Calculations on NiPd5In2Sn4 (space group Immm) with HISS yield a conventional cell volume of 470.3 Å³ and a number of atoms in the cell of 24. Calculations on Re3OsN (space group P-6m2) with r²SCAN yield a unit cell volume (Z = 2) of 125.8 Å³. With PBEsol, we obtain for CdRhF6 (space group R-3) a unit cell volume (hexagonal axes) of 332.6 Å³ and a number of formula units Z of 3. Calculations on AgInP2Se6 (space group P-31c) with r²SCAN+rVV10 yield a cell volume V of 489.6 Å³ and a number of formula units Z of 2. Calculations on VIn31Sn16Se16 (space group P2) with r²SCAN+rVV10 yield a conventional cell volume (64 atoms) of 2067 Å³. With rVV10, we obtain for Ga2In2Te5Se (space group Cm) a unit cell volume (20 atoms) of 644.8 Å³. With r²SCAN, we obtain for La47Ni15ZnC (space group Cm) a unit cell volume (Z = 2) of 3850 Å³. Calculations on half-Heusler MgCuSb with r²SCAN yield a cell volume (12 atoms) of 236.8 Å³. With r²SCAN+D3(BJ)-ATM+SOC, we obtain for Be3Zn3TeSe5 (space group Cm) a volume of the conventional unit cell of 494.9 Å³ and a number of atoms in the cell of 24. With r²SCAN+U+rVV10, we obtain for AlPO4 (aluminum orthophosphate) (space group P-1) a unit-cell volume of 166.6 Å³, a number of atoms in the cell of 12 and a volume per atom of 13.88 Å³. Calculations on FeRh15O24 (space group P1) with r²SCAN+U yield a volume of the conventional unit cell (40 atoms) of 405.6 Å³. With r²SCAN+U, we obtain for CuFe2F8 (space group C2/m) a unit cell volume (22 atoms) of 284.7 Å³. Calculations on Cs2U3S8 (space group C2/m) with r²SCAN+rVV10 yield a unit cell volume of 881.9 Å³, a number of formula units Z of 2 and a volume per atom of 33.92 Å³. With r²SCAN+rVV10, we obtain for TiAuNiAl (space group F-43m) a unit cell volume of 231.1 Å³, a number of atoms in the cell of 16 and a volume per atom of 14.44 Å³. Calculations on InGaCuO4 (space group R3m) with r²SCAN yield a volume of the unit cell (hexagonal axes) of 242.3 Å³ and a number of atoms in the cell of 21. With r²SCAN, we obtain for beta-quartz silicon(IV) oxide a volume of the unit cell (9 atoms) of 122.8 Å³. With r²SCAN+rVV10, we obtain for LiInGeTe4 (space group I-4) a unit cell volume (Z = 2) of 452.2 Å³. Calculations on BaIn2Al2 (space group Imm2) with PET-OMat-S (machine-learned potential) yield a conventional cell volume (10 atoms) of 272.9 Å³. With PBEsol, we obtain for BaSrTi2O6 (space group Fm-3m) a volume of the conventional unit cell of 488.6 Å³ and a number of atoms in the cell of 40. Calculations on Au6Zn8Ga (space group R-3) with r²SCAN yield a cell volume V (hexagonal axes, Z = 3) of 776.2 Å³. With r²SCAN, we obtain for NbVCl6 (space group I4/mmm) (remark: not the ground state) a unit cell volume of 461.1 Å³ and a number of formula units Z of 2. Calculations on vysotskite (palladium monosulfide) (space group P42/m) with revPBE+D3 yield a unit-cell volume of 268.6 Å³ and a number of atoms in the cell of 16. With PET-OMat-S (machine-learned potential), we obtain for ScAgSn (space group F-43m) a volume of the conventional unit cell (12 atoms) of 278.1 Å³ and a volume per atom of 23.17 Å³. With PET-MAD-S 1.6 (machine-learned potential), we obtain for Ca2Y2CBi2 (space group P-6m2) a unit cell volume of 211.1 Å³, a number of formula units Z of 1 and a volume per atom of 30.16 Å³.